Simulation summary

Oxygen-site chlorine adjacent to a vacant oxygen site in sapphire (Al2O3) was studied in HSE06 (remark: the host may rearrange around Cl_O–v_O(-2); a lower state of Cl_O–v_O(-2) may be missing; shallow levels aren't counted), where its most negative stable charge state equals -2 e.